We ran PET-MAD-S 1.6 (machine-learned potential) on ZrWSn2S8 in C2/m and found that its conventional cell volume is 563.5 Å³, its number of formula units Z is 2 and its volume per atom is 23.48 Å³. We ran r2SCAN+D3(BJ)-ATM on AlPSeTe₃ in #1 and found that its conventional cell volume is 186.8 Å³ and its number of formula units Z is 1. We ran PET-OMAD-S (machine-learned potential) on Rh₂Ru in #139 and found that its conventional cell volume (Z = 2) is 80.63 Å³ and its volume per atom is 13.44 Å³. When L12 Ir₃Nb is calculated with vdW-DF-cx, the conventional cell volume (Z = 1) is 58.92 Å³. We ran HSE06+D3(BJ) on Br₄CaI₂Th in #5 and found that its conventional cell volume is 588.2 Å³ and its number of formula units Z is 2. We ran r2SCAN+U on InO₈V₃ in #1 and found that its conventional cell volume (Z = 1) is 148.8 Å³. We ran DFT (r2SCAN) on GeSi₇TaW₃ in #8 and found that its conventional cell volume is 332.8 Å³, its number of atoms in the cell is 24 and its volume per atom is 13.87 Å³. We ran PBE+U on CdF₆NiRb in #74 and found that its conventional cell volume is 555.5 Å³ and its number of formula units Z is 4. We ran MACE-MPA-0 (machine-learned potential) on Ag₂P in #191 and found that its conventional cell volume (Z = 1) is 53.07 Å³ and its volume per atom is 17.69 Å³. When Cu₂Si₃Y₂ in #63 is calculated with DFT (r2SCAN), the conventional cell volume (28 atoms) is 480.2 Å³. When CsRbPb2Cl3IBr2 in Pmm2 is calculated with DFT (PBEsol), the conventional cell volume (10 atoms) is 392.3 Å³. We ran DFT (r2SCAN) on Ag₃BiSe₄ in #12 and found that its conventional cell volume (Z = 2) is 372.4 Å³ and its volume per atom is 23.27 Å³.